Computed values

Task: estimate the Stillinger-Weber (force field) result for HgCd₃Zn₄Te₈ (#160).
Answer: unit cell volume (hexagonal axes) 1487 Å³ and number of atoms in the cell 48

Task: estimate the DFT (PBEsol) result for TaSiC₂ (#186).
Answer: unit cell volume 97.58 Å³, number of atoms in the cell 8 and volume per atom 12.20 Å³

Q: What does rVV10 give for HfZrTiTeO5 (P1)?
A: The unit cell volume is 158.7 Å³ and the number of formula units Z is 1.

Q: What does PET-OMat-S (machine-learned potential) give for B2 NiSi (#221)?
A: The unit cell volume (2 atoms) is 22.49 Å³.

Task: estimate the r2SCAN+U result for BaFe2O4 (P6322).
Answer: unit cell volume 228.2 Å³, number of atoms in the cell 14 and volume per atom 16.30 Å³

Task: estimate the DFT (PBE) result for rock-salt InN (Fm-3m).
Answer: unit cell volume 104.5 Å³ and number of formula units Z 4

Q: What does DFT-LDA give for Li₂YLuS₄ (#119)?
A: The unit cell volume is 299.6 Å³ and the number of atoms in the cell is 16.

Q: What does HSE06 hybrid DFT give for NbZr₃CN₃ (#25)?
A: The unit cell volume is 93.86 Å³ and the number of atoms in the cell is 8.

Q: What does r2SCAN+U give for CdFeF₄ (#80)?
A: The unit cell volume (24 atoms) is 300.0 Å³.

Task: estimate the PW91 result for SbO₂ (#225).
Answer: unit cell volume 155.3 Å³ and number of atoms in the cell 12

Task: estimate the r2SCAN meta-GGA result for ScRu₃Be₂Al₆ (#191).
Answer: unit cell volume 167.2 Å³, number of atoms in the cell 12 and volume per atom 13.93 Å³

Task: estimate the r2SCAN meta-GGA result for CaTiSi₂O₇ (#5).
Answer: unit cell volume (22 atoms) 251.7 Å³

Task: estimate the DFT (PBEsol) result for Y₃RhIn₂Al₃ (#189).
Answer: unit cell volume 191.2 Å³ and number of formula units Z 1

Task: estimate the PET-OMAD-S (machine-learned potential) result for YSbS₃ (#11).
Answer: unit cell volume (Z = 2) 222.7 Å³ and volume per atom 22.27 Å³

Task: estimate the vdW-DF2 result for CsNaCd₂P₂ (#99).
Answer: unit cell volume 183.3 Å³, number of atoms in the cell 6 and volume per atom 30.55 Å³

Q: What does r2SCAN+SOC give for HfNb2Si2C5 (R3m)?
A: The unit cell volume (hexagonal axes, 30 atoms) is 390.4 Å³.

Task: estimate the HISS result for LaYS₂ (#123).
Answer: unit cell volume 92.59 Å³ and number of atoms in the cell 4

Task: estimate the MACE-MPA-0 (machine-learned potential) result for La2Pt8NiPd (P-6m2).
Answer: unit cell volume 223.9 Å³ and number of atoms in the cell 12

Task: estimate the HSE06 hybrid DFT result for SrMgAu₂In₂ (#164).
Answer: unit cell volume 146.9 Å³, number of formula units Z 1 and volume per atom 24.48 Å³

Task: estimate the r2SCAN meta-GGA result for Mg₃Ga₉As₁₁ (#160).
Answer: unit cell volume (hexagonal axes) 1586 Å³ and number of atoms in the cell 69

Task: estimate the DFT (PBEsol) result for ZrRhGa (#187).
Answer: unit cell volume 49.32 Å³ and number of atoms in the cell 3

Q: What does r2SCAN meta-GGA give for ZrF₄ (#141)?
A: The unit cell volume (Z = 4) is 242.2 Å³.

Q: What does EAM (force field) give for MoCo₈ (#139) (remark: doubtful: it relaxed to a cell whose proportions differ from the given one's by over 8%)?
A: The unit cell volume is 210.0 Å³ and the number of atoms in the cell is 18.

Task: estimate the DFT (PBEsol) result for Ti₂Ru₃ (#139).
Answer: unit cell volume (10 atoms) 140.7 Å³ and volume per atom 14.07 Å³

Task: estimate the r2SCAN meta-GGA result for Hg₂ZnF₆ (#64).
Answer: unit cell volume 442.8 Å³ and number of formula units Z 4

Q: What does PET-MAD-S 1.6 (machine-learned potential) give for rock-salt CuBr?
A: The unit cell volume (8 atoms) is 151.9 Å³.

Q: What does r2SCAN meta-GGA give for Ca₃MgO (#221)?
A: The unit cell volume is 122.0 Å³ and the number of atoms in the cell is 5.

Task: estimate the WC result for HfSiO₄ (#141).
Answer: unit cell volume 257.4 Å³ and number of atoms in the cell 24

Task: estimate the PET-OMAD-S (machine-learned potential) result for In₂GaSb₃ (#12).
Answer: unit cell volume (24 atoms) 621.1 Å³

Q: What does r2SCAN+rVV10 give for rucklidgeite (PbBi₂Te₄)?
A: The unit cell volume (hexagonal axes, 21 atoms) is 727.0 Å³.

Q: What does DFT (PBEsol) give for Mg₂Rh₃Ge₂ (#166)?
A: The unit cell volume (hexagonal axes, Z = 3) is 326.6 Å³.

Q: What does r2SCAN+rVV10 give for CaPdCu₂ (#160)?
A: The unit cell volume (hexagonal axes, 12 atoms) is 219.9 Å³ and the volume per atom is 18.32 Å³.